| compound | symmetry | system | method | result |
|---|---|---|---|---|
| Mo₂Cu₃O₉ | P-1, No. 2 | - | HSE06 hybrid DFT | calculated least direct gap 3.47 eV |
| TaAlO₄ | I4₁md, No. 109 | interstitial tantalum (Taᵢ) | HSE06 hybrid DFT | transition level above valence band (0/-1) 4.18 eV; transition level below conduction band (0/-1) 0.10 eV |